SbOSe [C2, monoclinic], at T = 300 K / r2SCAN+rVV10 / lattice thermal conductivity along the a axis within a single 100 nm grain: 1.4 W/m-K / intragranular κ_lat along the b axis (grain size 100 nm): 2.6 W/m-K / c-axis κ_ph within one 100 nm crystallite: 0.98 W/m-K
ThNI [P4/nmm, tetragonal], at T = 600 K / r2SCAN+rVV10 / lattice thermal conductivity along the a axis within a single 100 nm grain: 4.7 W/m-K / intragranular κ_lat along the b axis (grain size 100 nm): 4.7 W/m-K / c-axis κ_ph within one 100 nm crystallite: 0.42 W/m-K
MgScGaO4 [Imma, orthorhombic], at T = 600 K / r²SCAN / lattice thermal conductivity along the a axis within a single 100 nm grain: 7.3 W/m-K / intragranular κ_lat along the b axis (grain size 100 nm): 8.0 W/m-K / c-axis κ_ph within one 100 nm crystallite: 6.9 W/m-K
Pb2O3 [R-3, rhombohedral], at T = 300 K / r2SCAN+rVV10 / lattice thermal conductivity along the a axis within a single 100 nm grain: 3.1 W/m-K / intragranular κ_lat along the b axis (grain size 100 nm): 3.1 W/m-K / c-axis κ_ph within one 100 nm crystallite: 1.1 W/m-K
CsKCa2Sb2 [P4mm], at 300 K / r2SCAN+rVV10 / lattice thermal conductivity along the a axis within a single 100 nm grain: 1.0 W/m-K / intragranular κ_lat along the b axis (grain size 100 nm): 1.0 W/m-K / c-axis κ_ph within one 100 nm crystallite: 0.36 W/m-K
GdCuO2 [P6_3/mmc, hexagonal], at T = 300 K / r²SCAN / lattice thermal conductivity along the a axis within a single 100 nm grain: 7.0 W/m-K / intragranular κ_lat along the b axis (grain size 100 nm): 7.0 W/m-K / c-axis κ_ph within one 100 nm crystallite: 7.5 W/m-K
Sr2Bi2O2Se3 [C2/m, monoclinic], at T = 300 K / r²SCAN / lattice thermal conductivity along the a axis within a single 100 nm grain: 0.73 W/m-K / intragranular κ_lat along the b axis (grain size 100 nm): 2.1 W/m-K / c-axis κ_ph within one 100 nm crystallite: 0.70 W/m-K
Sn3S4 [C2/m], at 300 K / r2SCAN+rVV10 / lattice thermal conductivity along the a axis within a single 100 nm grain: 0.93 W/m-K / intragranular κ_lat along the b axis (grain size 100 nm): 1.8 W/m-K / c-axis κ_ph within one 100 nm crystallite: 0.55 W/m-K
SnTaO3 [C2], at 300 K / r²SCAN / lattice thermal conductivity along the a axis within a single 100 nm grain: 3.1 W/m-K / intragranular κ_lat along the b axis (grain size 100 nm): 2.9 W/m-K / c-axis κ_ph within one 100 nm crystallite: 1.7 W/m-K
InAsO3 [R3m, rhombohedral], at T = 600 K / r²SCAN / lattice thermal conductivity along the a axis within a single 100 nm grain: 2.6 W/m-K / intragranular κ_lat along the b axis (grain size 100 nm): 2.6 W/m-K / c-axis κ_ph within one 100 nm crystallite: 1.7 W/m-K
EuIr4In2Ge4 [I-42m, tetragonal], at T = 300 K / r²SCAN / lattice thermal conductivity along the a axis within a single 100 nm grain: 2.3 W/m-K / intragranular κ_lat along the b axis (grain size 100 nm): 2.3 W/m-K / c-axis κ_ph within one 100 nm crystallite: 2.0 W/m-K
InAsSe [Pnma], at 600 K / r2SCAN+rVV10 / lattice thermal conductivity along the a axis within a single 100 nm grain: 1.3 W/m-K / intragranular κ_lat along the b axis (grain size 100 nm): 3.6 W/m-K / c-axis κ_ph within one 100 nm crystallite: 0.35 W/m-K
Ca5As4P4 [C2/m, monoclinic], at T = 300 K / r²SCAN / lattice thermal conductivity along the a axis within a single 100 nm grain: 2.4 W/m-K / intragranular κ_lat along the b axis (grain size 100 nm): 2.0 W/m-K / c-axis κ_ph within one 100 nm crystallite: 2.7 W/m-K
La2ScRhO6 [P2_1/c, monoclinic], at T = 600 K / r²SCAN / lattice thermal conductivity along the a axis within a single 100 nm grain: 2.0 W/m-K / intragranular κ_lat along the b axis (grain size 100 nm): 2.0 W/m-K / c-axis κ_ph within one 100 nm crystallite: 2.0 W/m-K
calcite-type CoCO3, at T = 300 K / r2SCAN+U / lattice thermal conductivity along the a axis within a single 100 nm grain: 7.8 W/m-K / intragranular κ_lat along the b axis (grain size 100 nm): 7.8 W/m-K / c-axis κ_ph within one 100 nm crystallite: 7.6 W/m-K
PbVO3Cl [Pnma, orthorhombic], at T = 300 K / r2SCAN+rVV10 / lattice thermal conductivity along the a axis within a single 100 nm grain: 0.61 W/m-K / intragranular κ_lat along the b axis (grain size 100 nm): 4.0 W/m-K / c-axis κ_ph within one 100 nm crystallite: 0.71 W/m-K
Ba6TeSe2S3 [C2/m, monoclinic], at T = 600 K / r2SCAN+rVV10 / lattice thermal conductivity along the a axis within a single 100 nm grain: 1.2 W/m-K / intragranular κ_lat along the b axis (grain size 100 nm): 1.3 W/m-K / c-axis κ_ph within one 100 nm crystallite: 1.3 W/m-K
Ag3TaSe3S [R3m, rhombohedral], at T = 300 K / r2SCAN+rVV10 / lattice thermal conductivity along the a axis within a single 100 nm grain: 0.99 W/m-K / intragranular κ_lat along the b axis (grain size 100 nm): 0.99 W/m-K / c-axis κ_ph within one 100 nm crystallite: 1.1 W/m-K
MgMnF6 [R-3, rhombohedral], at T = 600 K / r2SCAN+U / lattice thermal conductivity along the a axis within a single 100 nm grain: 3.2 W/m-K / intragranular κ_lat along the b axis (grain size 100 nm): 3.2 W/m-K / c-axis κ_ph within one 100 nm crystallite: 4.1 W/m-K
GdScS3 [Pnma, orthorhombic], at T = 600 K / r²SCAN / lattice thermal conductivity along the a axis within a single 100 nm grain: 1.1 W/m-K / intragranular κ_lat along the b axis (grain size 100 nm): 1.1 W/m-K / c-axis κ_ph within one 100 nm crystallite: 0.95 W/m-K
CdZnGe2P4 [I-4, tetragonal], at T = 300 K / r²SCAN / lattice thermal conductivity along the a axis within a single 100 nm grain: 6.4 W/m-K / intragranular κ_lat along the b axis (grain size 100 nm): 6.4 W/m-K / c-axis κ_ph within one 100 nm crystallite: 5.6 W/m-K
K2AgBi [Cmcm, orthorhombic], at T = 300 K / r2SCAN+rVV10 / lattice thermal conductivity along the a axis within a single 100 nm grain: 0.57 W/m-K / intragranular κ_lat along the b axis (grain size 100 nm): 0.52 W/m-K / c-axis κ_ph within one 100 nm crystallite: 0.69 W/m-K
Ag2MgGeSe4 [I-4], at 300 K / r2SCAN+rVV10 / lattice thermal conductivity along the a axis within a single 100 nm grain: 0.41 W/m-K / intragranular κ_lat along the b axis (grain size 100 nm): 0.41 W/m-K / c-axis κ_ph within one 100 nm crystallite: 0.36 W/m-K
KLuO2 [R-3m, rhombohedral], at T = 300 K / r²SCAN / lattice thermal conductivity along the a axis within a single 100 nm grain: 9.2 W/m-K / intragranular κ_lat along the b axis (grain size 100 nm): 9.2 W/m-K / c-axis κ_ph within one 100 nm crystallite: 2.7 W/m-K
CuInMo2O8 [C2/c], at 600 K / r²SCAN / lattice thermal conductivity along the a axis within a single 100 nm grain: 1.6 W/m-K / intragranular κ_lat along the b axis (grain size 100 nm): 1.1 W/m-K / c-axis κ_ph within one 100 nm crystallite: 2.5 W/m-K
MgHgS2 [I-42d, tetragonal], at T = 300 K / r²SCAN / lattice thermal conductivity along the a axis within a single 100 nm grain: 0.85 W/m-K / intragranular κ_lat along the b axis (grain size 100 nm): 0.85 W/m-K / c-axis κ_ph within one 100 nm crystallite: 0.83 W/m-K
AgCu2NbSe4 [P-42m, tetragonal], at T = 600 K / r2SCAN+rVV10 / lattice thermal conductivity along the a axis within a single 100 nm grain: 1.3 W/m-K / intragranular κ_lat along the b axis (grain size 100 nm): 1.3 W/m-K / c-axis κ_ph within one 100 nm crystallite: 0.89 W/m-K
Cu3TaTeSe2S [Cm, monoclinic], at T = 600 K / r²SCAN / lattice thermal conductivity along the a axis within a single 100 nm grain: 1.4 W/m-K / intragranular κ_lat along the b axis (grain size 100 nm): 1.4 W/m-K / c-axis κ_ph within one 100 nm crystallite: 1.4 W/m-K
SrCo2V2O8 [I41cd], at 600 K / r2SCAN+U / lattice thermal conductivity along the a axis within a single 100 nm grain: 1.2 W/m-K / intragranular κ_lat along the b axis (grain size 100 nm): 1.2 W/m-K / c-axis κ_ph within one 100 nm crystallite: 1.4 W/m-K
MnPtTeO6 [P-31c, trigonal], at T = 600 K / r2SCAN+U / lattice thermal conductivity along the a axis within a single 100 nm grain: 5.5 W/m-K / intragranular κ_lat along the b axis (grain size 100 nm): 5.5 W/m-K / c-axis κ_ph within one 100 nm crystallite: 2.1 W/m-K
V5O12 [C2, monoclinic], at T = 300 K / r2SCAN+U / lattice thermal conductivity along the a axis within a single 100 nm grain: 1.0 W/m-K / intragranular κ_lat along the b axis (grain size 100 nm): 0.98 W/m-K / c-axis κ_ph within one 100 nm crystallite: 1.6 W/m-K
NaTbP2S6 [P-1], at 300 K / r²SCAN / lattice thermal conductivity along the a axis within a single 100 nm grain: 0.64 W/m-K / intragranular κ_lat along the b axis (grain size 100 nm): 0.68 W/m-K / c-axis κ_ph within one 100 nm crystallite: 0.76 W/m-K